At the HSEsol level, Zr₂CaTeO₈ (Cmmm, no. 65) ((001) plane strained biaxially by -1.5%) shows a computed lowest direct bandgap of 4.675 eV, an E_strained − E_unstrained of 6.118 meV per atom and an avg. in-plane stress (+ = tension) of -5.321 GPa. According to hybrid DFT (HSE06), In₆PSb₅ (C222, no. 21) has a computed lowest direct bandgap of 0.343 eV. At the HSE06+D3 level, C₂₆H₁₈Se₂ (P1̄, no. 2) (under 2 GPa) shows a computed lowest direct bandgap of 2.616 eV. According to HSE06+D3(BJ), C5H4N2O2 (P21/m) (at 2 GPa) has a computed lowest direct bandgap of 4.291 eV. At the QSGW level, potassium metaaluminate (P6₃/mmc, no. 194) shows a computed lowest direct bandgap of 8.523 eV. According to hybrid DFT (HSE06), Sn2GeSi (R3m) (-3% biaxial strain in the (0001) plane) has a computed lowest direct bandgap of 0.657 eV. According to hybrid DFT (HSE06), Cu2HgTiSSe3 (Cm) (+3% shear strain between [001] and [010]) has a computed lowest direct bandgap of 1.246 eV. At the HSE06+D3 level, a two-dimensional (2D) nanosheet of HgHI (P1, no. 1) (2-layer) shows a computed lowest direct bandgap of 2.560 eV and a directionally averaged hole effective mass (harmonic mean) of 3.408 m₀.